Calculated properties

Q: What does r2SCAN+rVV10 give for In2AlAs3 (I-4m2)?
A: The conventional cell volume (12 atoms) is 314.0 Å³.

Task: estimate the PBE+U result for SrCr2Ge2O8 (P-3, no. 147).
Answer: conventional cell volume (13 atoms) 210.2 Å³

Task: estimate the MACE-MPA-0 (machine-learned potential) result for ordered Al0.75In0.25N (P-43m, no. 215).
Answer: conventional cell volume (8 atoms) 94.46 Å³ and volume per atom 11.81 Å³

Task: estimate the DFT (PBE) result for Mg2GeZn2O5 (R3m, no. 160).
Answer: conventional cell volume (hexagonal axes, Z = 3) 392.8 Å³ and volume per atom 13.09 Å³

Task: estimate the DFT (r2SCAN) result for ZrSnO4 (P-421m).
Answer: conventional cell volume 150.6 Å³ and number of formula units Z 2

Task: estimate the DFT (r2SCAN) result for RuB2 (Pmmn, no. 59).
Answer: conventional cell volume (Z = 2) 53.77 Å³ and volume per atom 8.961 Å³

Q: What does DFT (r2SCAN) give for V6C3N (R3, no. 146)?
A: The conventional cell volume (hexagonal axes) is 302.7 Å³, the number of formula units Z is 3 and the volume per atom is 10.09 Å³.

Task: estimate the SOGGA result for PuCl3 (P63/m, no. 176).
Answer: conventional cell volume 186.8 Å³ and number of atoms in the cell 8

Task: estimate the DFT-LDA result for ZrTiSe4 (P21/m, no. 11).
Answer: conventional cell volume 248.7 Å³ and number of formula units Z 2

Q: What does PBE+U give for MnAl2O4 spinel (Fd-3m)?
A: The conventional cell volume (56 atoms) is 572.3 Å³.

Task: estimate the r2SCAN+rVV10 result for CsSnH2F3 (C2/m).
Answer: conventional cell volume 239.8 Å³, number of atoms in the cell 14 and volume per atom 17.13 Å³

Task: estimate the DFT (r2SCAN) result for Ta6B4C5 (P-3m1, no. 164).
Answer: conventional cell volume (15 atoms) 155.7 Å³

Q: What does hybrid DFT (HSE06) give for ordered Sc2LiAl0.5Ga1.5 (Amm2, no. 38)?
A: The conventional cell volume is 391.0 Å³ and the number of atoms in the cell is 20.

Task: estimate the DFT (PBE) result for Ga2(HPO3)3 (Pm, no. 6).
Answer: conventional cell volume 298.4 Å³, number of formula units Z 1 and volume per atom 17.55 Å³

Task: estimate the PET-OMat-S (machine-learned potential) result for CoCu (P-6m2, no. 187).
Answer: conventional cell volume (Z = 1) 22.69 Å³

Q: What does PET-OMat (a learned potential that was trained on PBE), at its own relaxed structure and not DFT's give for ZrI3 (Pmmn) (remark: in space group P6_3/mcm)?
A: The conventional cell volume (Z = 4) is 819.0 Å³.

Q: What does DFT (PBEsol) give for BaHfN2 (P4/nmm, no. 129)?
A: The conventional cell volume is 140.1 Å³ and the number of atoms in the cell is 8.

Task: estimate the DFT (PBEsol) result for Pt5Ag4 (I4/mmm).
Answer: conventional cell volume 280.2 Å³, number of atoms in the cell 18 and volume per atom 15.57 Å³

Q: What does DFT (r2SCAN) give for cassiterite (SnO2)?
A: The conventional cell volume is 72.49 Å³ and the number of atoms in the cell is 6.

Q: What does optB86b-vdW give for MgSc4Ag2Zn (R-3m, no. 166)?
A: The conventional cell volume (hexagonal axes) is 479.6 Å³ and the number of formula units Z is 3.

Task: estimate the EAM (force field) result for Fe3Co4Ni5 (Pmm2).
Answer: conventional cell volume 134.0 Å³ and number of formula units Z 1

Q: What does DFT (PBE) give for Ta8V2W2O7 (Cmmm)?
A: The conventional cell volume is 500.5 Å³ and the number of atoms in the cell is 38.

Q: What does GFN1-xTB (tight binding) give for MoSSe (P63mc, no. 186) (remark: doubtful: it relaxed to a cell whose proportions differ from the given one's by over 8%)?
A: The conventional cell volume is 113.4 Å³, the number of atoms in the cell is 6 and the volume per atom is 18.91 Å³.

Q: What does MS1 give for Zn4N2HF (F222, no. 22)?
A: The conventional cell volume is 350.7 Å³, the number of formula units Z is 4 and the volume per atom is 10.96 Å³.